Calculated properties

compound, symmetry, case, functional, remark, result
a-Ga2O3, -, "point defect Ta_Ga, avg. over sites", HSE, this method failed its lab check; a learned potential made the glass, Anderson effective correlation energy U for the +1 charge state -0.18 eV
KRuPb2O6, P21/c, "(010) surface, 12.5 Å film", HSE, -, calculated band gap 0.00 eV
(11-20) SmTlS2 surface, R-3m, thickness t = 4.1 Å, HSE12, -, magnetic moment 1.25 μ_B/atom
WO2Cl2, Pmc21, "N on O's site, site 2a at 0 0.49 0.48, in equilibrium with the phases into which the crystal would decompose", r2SCAN+rVV10 with HSE06 band edges, -, formation energy ΔE_f with the Fermi level at the center of the bandgap 2.98 eV